Calculations on BiBr6CuRb in P1 with r2SCAN+U+rVV10 yield a cell volume V of 311.8 Å³, a number of atoms in the cell of 9 and a volume per atom of 34.65 Å³.
Calculations on In2O6PbZn in P-6m2 with PBE yield a cell volume V of 137.4 Å³ and a number of formula units Z of 1.
Calculations on chalcopyrite AgGaS2 in I-42d with PBEsol yield a cell volume V of 335.3 Å³ and a number of atoms in the cell of 16.
Calculations on Hf3O8Ti in I-42m with PBE yield a cell volume V of 265.2 Å³ and a number of atoms in the cell of 24.
Calculations on BrNZn2 in I-42d with r2SCAN+rVV10 yield a cell volume V of 278.2 Å³ and a number of atoms in the cell of 16.
Calculations on GaInN2 in P3m1 with PET-OMAD-S (machine-learned potential) yield a cell volume V of 161.2 Å³ and a number of atoms in the cell of 12.
With PBEsol, we obtain for orthorhombic InS a cell volume V of 184.7 Å³, a number of formula units Z of 4 and a volume per atom of 23.08 Å³.
With r2SCAN, we obtain for CaNiZn in P6_3/mmc a cell volume V of 116.9 Å³ and a number of atoms in the cell of 6.
With r2SCAN+rVV10, we obtain for Sr3In2As4 in C2/c a cell volume V (36 atoms) of 1041 Å³.
With r2SCAN, we obtain for KPt2Be2 in I4/mmm a cell volume V of 196.8 Å³ and a number of formula units Z of 2.
Calculations on Al5NiRu4 in C2/m with r2SCAN yield a cell volume V (Z = 2) of 259.4 Å³.
Calculations on NiZn8 in I4/mmm with r2SCAN yield a cell volume V (Z = 2) of 239.8 Å³.
With PBE, we obtain for Al3CoIrPt in P4mm a cell volume V (Z = 1) of 80.30 Å³.
Calculations on Ge2LiNa23O36Si9 in P1 with HSE06 yield a cell volume V (71 atoms) of 950.7 Å³.
With PBEsol, we obtain for CuInSn in Ima2 a cell volume V of 235.7 Å³ and a number of formula units Z of 4.
Calculations on ZrPdSn in P63mc with r2SCAN yield a cell volume V (Z = 2) of 121.7 Å³ and a volume per atom of 20.28 Å³.